First-principles data

Compound, Symmetry, Theory, Result
Pd4AuIn3(201) surface, P4/mmm, r2SCAN+rVV10, surface formation energy 1.40 J/m²
Au2CrO2, P-3m1, PBEsol+DMFT, largest persistent d-electron local moment in the paramagnet 2.857 Bohr magnetons; largest equal-time local magnetic moment of any d shell 3.026 Bohr magnetons